{"compound": "tetragonal AuK5O2I2", "space_group": "I4/mmm", "method": "r2SCAN", "cell volume V [Å³]": 553.2, "number of formula units Z": 2}
{"compound": "cubic InB3P4", "space_group": "P-43m", "method": "GFN1-xTB (tight binding)", "cell volume V [Å³]": 124.6, "number of atoms in the cell": 8}